BiScS$_2$ (space group C2/c) was studied in r2SCAN+rVV10, where its unit cell volume equals 390.7 Å³ and its number of atoms in the cell equals 16.

Al$_3$Ni$_2$ (space group R$\bar{3}$m) was studied in EAM (force field), where its cell volume (hexagonal axes) equals 202.7 Å³ and its number of atoms in the cell equals 15.

Within PBEsol, NiAs-type MoN (space group P6$_3$/mmc) is found to have a unit-cell volume (Z = 2) of 39.04 Å³.

Fe$_2$As$_2$O$_7$ (space group C2/m) was studied in PBEsol, where its unit-cell volume equals 262.5 Å³, its number of atoms in the cell equals 22 and its volume per atom equals 11.93 Å³.

SrIr5Ge3 (space group Cmcm) was studied in r²SCAN, where its cell volume V equals 632.5 Å³ and its number of formula units Z equals 4.

NbWSi$_4$ (space group Cmmm) was studied in PBEsol, where its unit cell volume equals 166.9 Å³ and its number of atoms in the cell equals 12.

C$_{17}$H$_{19}$NO$_2$ (space group Cc) was studied in r2SCAN+rVV10, where its cell volume equals 1377 Å³ and its number of atoms in the cell equals 156.

SrSc$_4$Al$_5$ (space group P4/mmm) was studied in r²SCAN, where its volume of the unit cell (10 atoms) equals 210.6 Å³ and its volume per atom equals 21.06 Å³.